DFT results

- CaZn(TeO3)2 (C2/c): r²SCAN+rVV10 elastic constant C44 12.0 GPa, elastic constant C55 18.6 GPa, elastic constant C66 14.5 GPa, elastic constant C15 -1.3 GPa, elastic constant C25 8.5 GPa, elastic constant C35 18.2 GPa
- vanadium rhodium carbide V₂RhC (P6₃/mmc, hexagonal): r2SCAN V 3d orbital occupancy per atom 3.8, occupied V 3d band center relative to the Fermi level -2.78 eV, Rh 4d orbital occupancy per atom 8.2, occupied Rh 4d band center relative to the Fermi level -2.98 eV, C 2p orbital occupancy per atom 3.3, occupied C 2p band center relative to the Fermi level -4.76 eV
- Ag2HgSiS4 (Pmn21), -1.5% biaxial strain in the (001) plane: PBE0 computed smallest direct gap 2.433 eV, median energy of optical excitations 7.437 eV
- Ba3SSe2 (P-3m1): TASK computed electronic band gap 3.55 eV
- Pb4TiO6 (Cc): HSE06 heat of formation -1.57 eV atom⁻¹
- Cu₂Al₂Te₃Se (C2, monoclinic), neutral copper vacancy defect, Cu-rich: r²SCAN+rVV10 E_f 0.18 eV
- SrGe2P2 (R-3m): r²SCAN+rVV10 B/G 1.22, longitudinal acoustic velocity 5.19 km/s, transverse speed of sound 3.25 km/s, mean acoustic wave velocity 3.58 km/s, Debye temperature 381 K, κ_min 0.83 W/m·K
- (001) orthorhombic CrB surface, terminated by CrB over CrB: r2SCAN azimuthally averaged tensile surface stress 2.2 N/m
- cubic SrVO3 (Pm-3m): rMS-RPBEl heat of formation -2.59 eV atom⁻¹
- HfRh8Sb2 (Immm): r2SCAN density of states at the Fermi level with spin-orbit coupling 0.69 per eV per atom
- YCu2Al2 (I4/mmm): r2SCAN unscreened plasma energy of the conduction electrons 6.23 eV, minimum unscreened ħω_p over polarizations 5.62 eV, ħω of the lowest plasmon 14.05 eV, −Re(ε)/Im(ε) at a wavelength of 633 nm 0.41, solar absorptance of an opaque sample 35 %, daylight transmittance of a 10 nm film 35 %
- PtAlCrSe4 (P21/m): r²SCAN+rVV10 net spin moment 0.00 Bohr magnetons per atom
- BaAg₂SiSeS₃ (P1, triclinic): r2SCAN (remark: without LO-TO splitting) highest-frequency Γ mode without LO–TO splitting 510 1/cm
- Nb5TcO15 (Cc): r2SCAN rigidity modulus 66 GPa, Young's modulus of elasticity 167 GPa
- In2AlAsSe3 (Cm), electrons: HSE06+SOC Seebeck coefficient S at room temperature and doping concentration 1e+18 cm⁻³ -257 μV/K, Seebeck coefficient S at room temperature and doping concentration 1e+19 cm⁻³ -97 μV/K, Seebeck coefficient S at room temperature and doping concentration 1e+20 cm⁻³ -27 μV/K
- barium iridium oxide BaIrO₃ (C2/c, monoclinic): optB88-vdW (remark: doubtful: it includes the strain energy of another functional's geometry) heat of formation -2.05 eV atom⁻¹
- Li(O₂)₄ (P2/m, monoclinic): r²SCAN+rVV10 plasma energy 0.76 eV, RMS Fermi velocity 1.36 ×10⁵ m/s, λ × ρ0 138 ×10⁻¹⁶ Ω m², minimum plasma frequency 0.12 eV, largest intraband plasma frequency 1.10 eV, figure of merit ρλ along the optimal transport axis 78.5 ×10⁻¹⁶ Ω m²
- hexagonal PrBr₃(101̄1) deposited on L-Mg₂NF(001): r²SCAN+rVV10 with HSE06 band edges (remark: 4f levels left out) VBM of the film relative to the substrate -1.11 eV, CBM of the film relative to the substrate -0.48 eV
- lead iron hydride Pb₂FeH₆ (Fm3̄m, cubic): r2SCAN heat of formation 0.21 eV atom⁻¹
- cesium terbium fluoride Cs₃TbF₆ (Fm3̄m, cubic), electron carriers: r²SCAN+SOC highest power factor normalised by the relaxation time at room temperature 2.9 ×10¹⁰ W/(m K² s), highest power factor normalised by the relaxation time at 600 K 8.0 ×10¹⁰ W/(m K² s), highest power factor normalised by the relaxation time at 900 K 14 ×10¹⁰ W/(m K² s)
- iron cobalt silicide FeCoSi (P6̄2m, hexagonal): r2SCAN elastic constant C11 333 GPa, elastic constant C12 128 GPa, elastic constant C13 163 GPa, elastic constant C33 264 GPa, elastic constant C44 136 GPa
- intermetallic Fe₂MnGa (Fm3̄m, cubic): BEEF-vdW, with its ensemble's spread heat of formation -0.06 eV atom⁻¹
- CuAgGeS₂Te (Cm, monoclinic), +1.5% biaxial strain in the (010) plane: N12 strain energy Es 2.962 meV/atom, average in-plane normal stress (+ tensile, − compressive) 1.597 GPa
- tungsten molybdenum carbide WMoC₂ (Pmm2, orthorhombic): r2SCAN mass density 12.15 g cm⁻³, E_hull (compound itself excluded from the hull) 1 meV/atom, atomisation energy per atom 7.37 eV atom⁻¹, DOS at EF 0.17 per eV per atom
- trigonal B₂O₃(011̄1) deposited on cubic CdSe(110): r²SCAN+rVV10 with HSE06 band edges VBM of the film relative to the substrate -3.69 eV, CBM of the film relative to the substrate 3.43 eV
- CaPo (Fm-3m): r²SCAN+SOC (remark: The undoped crystal's own electrons and holes change the coefficient by 10 μV/K or more up to 10¹⁸ per cm³ at 900 K, and the second set's often at heavier doping and lower temperature too. Those values hang on the gap, and on giving electrons and holes the same relaxation time. r2SCAN usually makes a gap too narrow. HSE06 gives these bands a gap of 1.21 eV) S (undoped, 600 K) -32 μV/K, S (undoped, 900 K) -46 μV/K
- silver scandium tin sulfide AgScSnS₃ (Cmcm, orthorhombic): r2SCAN hole effective mass along [010] 0.33 m_e, effective hole mass parallel to a 1.6 m_e, hole effective mass along the c axis 2.4 m_e
- SrPdSb2 (Cmcm): r²SCAN+rVV10 mean Bader charge on strontium atoms 1.43 e, mean Bader charge on palladium atoms -0.70 e, mean Bader charge on antimony atoms -0.37 e
- yttrium platinum silicide Y₂PtSi (Amm2, orthorhombic), (010) slab, 7.9 Å film: r²SCAN+SOC DOS within ~0.2 eV of EF 0.793 states/eV per atom
- intermetallic CaMgAl (Imma, orthorhombic): r2SCAN elastic constant C11 90.1 GPa, elastic constant C12 12.5 GPa, elastic constant C13 26.3 GPa, elastic constant C22 90.4 GPa, elastic constant C23 25.7 GPa, elastic constant C33 81.0 GPa
- nickel hafnium sulfide NiHf₂S₄ (C2/m, monoclinic): r2SCAN computed electronic band gap 0.00 eV
- a-BCN (atomic ratio B:C:N = 45:10:45, 1.925 g/cc): r²SCAN+rVV10 (remark: a learned potential made the glass) harmonic lattice specific heat CV at 100 K 0.207 J g⁻¹ K⁻¹, harmonic lattice specific heat CV at 150 K 0.370 J g⁻¹ K⁻¹, harmonic lattice specific heat CV at 200 K 0.542 J g⁻¹ K⁻¹, harmonic lattice specific heat CV at 250 K 0.709 J g⁻¹ K⁻¹, harmonic lattice specific heat CV at room temperature 0.864 J g⁻¹ K⁻¹, harmonic lattice specific heat CV at 400 K 1.13 J g⁻¹ K⁻¹